DFT results

KInSe2 (C2/c) by r2SCAN+D3 -> unit cell volume (64 atoms) 2005 Å³, volume per atom 31.33 Å³